tetragonal NbNiRu2 (P4/mmm, tetragonal) was studied in r²SCAN, where its theoretical bandgap equals 0.0 eV.
Sc6GaAs2S3 (C2/m) was studied in r²SCAN, where its elastic tensor component C11 equals 192 GPa, its elastic tensor component C12 equals 37.7 GPa, its elastic tensor component C13 equals 35.9 GPa, its elastic tensor component C22 equals 160 GPa, its elastic tensor component C23 equals 75.9 GPa and its elastic tensor component C33 equals 165 GPa.